{"formula": "Mg6ZnGa2", "sg": "C2/m", "xc": "DFT-r2SCAN", "ε_2^inter(3 eV)": 5.9, "ε_2^inter(5 eV)": 1.2}
{"formula": "glassy SiC0.641N0.923 (mass density 3.017 g cm⁻³)", "xc": "r2SCAN with HSE06's shift", "remark": "a learned potential made the glass; this method failed a lab check: refractive index", "RI at 633 nm": 2.348}
{"formula": "C6H9NO7S", "sg": "P-1", "xc": "r2SCAN+rVV10", "energy above the ground-state hull [meV per atom]": 294, "cohesive energy (E_coh) [eV per atom]": 4.51, "ρ_calc [g/cc]": 1.64}
{"formula": "CaPt5Si3", "sg": "Cmcm", "xc": "DFT-r2SCAN", "unscreened plasma frequency [eV]": 3.32, "root-mean-square Fermi velocity [×10⁵ m/s]": 4.73, "λ × ρ_0 [×10⁻¹⁶ Ω m²]": 22.7, "plasma frequency along the direction where it is lowest [eV]": 2.56, "ħω_p (max) [eV]": 3.86, "resistivity scaling figure of merit ρλ for the best axis [×10⁻¹⁶ Ω m²]": 17.9}
{"formula": "K3Eu(PO4)2", "sg": "P2_1/m", "case": "300 K", "xc": "DFT-r2SCAN", "lattice heat conductivity [W/(m·K)]": 1.2, "monoisotopic lattice thermal conductivity [W/(m·K)]": 1.2, "phonon thermal conductivity for a grain size of 100 nm [W/(m·K)]": 1.0, "lattice contribution to the thermal diffusivity [mm²/s]": 0.54, "heat capacity at constant volume (C_v) [MJ/(m³ K)]": 2.14}
{"formula": "Y2Fe2C", "sg": "R-3m", "case": "double counting: fixed, bands: r2scan, kelvin: 600", "xc": "r2SCAN+DMFT at 600 K with a fixed double counting, paramagnetic", "DMFT bandgap E_g in the PM phase [eV]": 0.0, "largest long-time local moment (z component, paramagnetic DMFT) [Bohr magnetons]": 0.74, "largest DMFT instantaneous on-site magnetic moment (z component) [Bohr magnetons]": 1.97}
{"formula": "MnRhIr(201) surface", "sg": "P4/mmm", "xc": "DFT-r2SCAN", "surface energy [J/m^2]": 2.73}
{"formula": "post-perovskite magnesium metagermanate", "case": "(001)-plane biaxial strain: +1%", "xc": "optB88-vdW", "electron effective mass m* [m_0]": 0.28}
{"formula": "MgCo2V2O8", "sg": "C2/m", "case": "at 600 K", "xc": "r2SCAN+U", "frequency below which phonons contribute 50% of κ_L in 100 nm grains [cm^-1]": 92, "frequency below which phonons contribute 90% of κ_L in 100 nm grains [cm^-1]": 338}
{"formula": "Ti6RhPt5", "sg": "C2/m", "xc": "DFT-r2SCAN", "elastic tensor component C11 [GPa]": 372, "elastic tensor component C12 [GPa]": 102, "elastic tensor component C13 [GPa]": 154, "elastic tensor component C22 [GPa]": 382, "elastic tensor component C23 [GPa]": 131, "elastic tensor component C33 [GPa]": 359}
{"formula": "LiMgPdSn", "sg": "F-43m", "xc": "DFT-r2SCAN", "real part of the dielectric constant at a wavelength of 633 nm": 0.03, "ε″(633 nm)": 1.2}
{"formula": "X1-YSO", "case": "O-site vacancy, Wyckoff position 4e (0.29, 0.07, 0.34), at the chemical potential limit most favorable to the defect", "xc": "r2SCAN with HSE06 band edges", "formation energy (E_F = E_g/2) [eV]": 0.62}
{"formula": "Ba2NiIrSi2", "sg": "P-4m2", "xc": "r2SCAN+rVV10", "lightness in the CIE L*a*b* color space": 72, "color coordinate a*": 2, "CIE b*": 12, "C*_ab": 12}
{"formula": "Ba2IrZnO6", "sg": "Fm-3m", "case": "at 12 GPa", "xc": "DFT-PBEsol", "remark": "not the ground state", "softest optical mode frequency at q = 0 (negative if unstable) [cm^-1]": 125.1}
{"formula": "CaCdSn", "sg": "P-62m", "xc": "HSE06 + spin-orbit coupling", "ratio of electrical conductivity to relaxation time at 300 K without doping [×10¹⁸ per Ω m s]": 28, "ratio of electrical conductivity to relaxation time at 600 K without doping [×10¹⁸ per Ω m s]": 30, "ratio of electrical conductivity to relaxation time at 900 K without doping [×10¹⁸ per Ω m s]": 36}
{"formula": "CsVF4", "sg": "P2/c", "case": "(10-1) surface, ending in Cs2F2 over 3 F, from the bulk band edges", "xc": "r2SCAN+U", "surface ionization energy [eV]": 3.83}
{"formula": "Ge2Se3", "sg": "R-3m", "xc": "r2SCAN+D4", "Γ_4ph/Γ_total of heat-carrying phonons at 300 K (r2SCAN, BTE) [%]": 6.0, "cutoff MFP giving half of the total lattice thermal conductivity at 300 K by the BTE with the r2SCAN meta-GGA [nm]": 9.1}
{"formula": "ScTaCo4", "sg": "F-43m", "xc": "DFT-r2SCAN", "⟨q_Bader⟩(Sc) [e]": 1.51, "⟨q_Bader⟩(Ta) [e]": 0.89, "⟨q_Bader⟩(Co) [e]": -0.60}
{"formula": "RbHS (rubidium hydrosulfide)", "sg": "R3m", "xc": "HSE06+BSE", "E_b (lowest direct exciton) [eV]": 0.774, "optical gap (lowest bright exciton) [eV]": 3.442, "real part of the complex refractive index at 589 nm with excitonic effects": 1.900}
{"formula": "Nb14IrPt", "sg": "Cmmm", "xc": "DFT-r2SCAN", "per-atom electron population of the occupied Nb(4d) states": 4.2, "E_F-referenced center of mass of the occupied Nb 4d partial DOS [eV]": -1.87, "per-atom electron population of the occupied Ir(5d) states": 7.8, "E_F-referenced center of mass of the occupied Ir 5d partial DOS [eV]": -3.51, "per-atom electron population of the occupied Pt(5d) states": 8.7, "E_F-referenced center of mass of the occupied Pt 5d partial DOS [eV]": -4.37}
{"formula": "TlSbP2S6", "sg": "P2_1", "case": "electrons in the conduction band", "xc": "HSE06 + spin-orbit coupling", "S at carrier concentration 1e+18 cm⁻³ and T = 600 K [μV K⁻¹]": -664, "S at carrier concentration 1e+19 cm⁻³ and T = 600 K [μV K⁻¹]": -467, "S at carrier concentration 1e+20 cm⁻³ and T = 600 K [μV K⁻¹]": -276, "S at carrier concentration 1e+21 cm⁻³ and T = 600 K [μV K⁻¹]": -111}
{"formula": "chalcopyrite zinc germanium phosphide", "sg": "I-42d", "xc": "DFT-r2SCAN", "rms vibrational amplitude of zinc in the c direction at 298 K [Å]": 0.094, "rms displacement of Zn perpendicular to c at 298 K [Å]": 0.093, "rms vibrational amplitude of germanium in the c direction at 298 K [Å]": 0.077, "rms displacement of Ge perpendicular to c at 298 K [Å]": 0.079, "rms vibrational amplitude of phosphorus in the c direction at 298 K [Å]": 0.080, "rms displacement of P perpendicular to c at 298 K [Å]": 0.080}
{"formula": "Cs2H2SiP4O14", "sg": "P-1", "xc": "DFT-HSE06", "theoretical energy gap [eV]": 7.13}
{"formula": "BiCuHfS4", "sg": "Imma", "xc": "r2SCAN shifted to the HSE06 gap", "theoretical absorption edge offset above E_g [eV]": 0.43, "photon energy hν at the 10 per micron onset of direct absorption [eV]": 2.43, "α_direct at λ = 589 nm [per μm]": 4.8, "maximum theoretical PV efficiency for a 0.5-micrometer-thick absorber (direct absorption only) [%]": 22.1}